trigonal Be1 Se1 Te1 Zn1 in P3m1, -0.75% biaxial strain in the (0001) plane by DFT-PBEsol => frequency of the lowest Γ-point optical mode (negative values denote imaginary frequencies) 57.59 cm^-1, κl,avg (300 K) 22.11 W m-1 K-1, in-plane (⊥ c) lattice thermal conductivity at 300 K 23.97 W m-1 K-1, c-axis phonon thermal conductivity κph at T = 300 K 18.40 W m-1 K-1, average κL at 300 K (isotopically pure) 24.43 W m-1 K-1